Computed values

ScCo2Sn [Fm-3m] / r²SCAN / shear modulus 88 GPa / modulus of elasticity 213 GPa
Cl6KLiTe [P312] / r2SCAN+rVV10 / calculated lowest direct bandgap 3.25 eV / calculated band gap with SOC 2.89 eV
As2PdTi6 [P-62m] / r²SCAN / volume-specific absorption cross-section σ_abs/V of a small sphere in H₂O (400–700 nm) 14 μm²/μm³ / volume-specific absorption cross-section σ_abs/V of a small sphere in H₂O (700–1350 nm) 3.9 μm²/μm³
BSe [P-3m1], two-dimensional structure, 2 layers / HSE06+D3 / cleaving energy 0.23 J/m²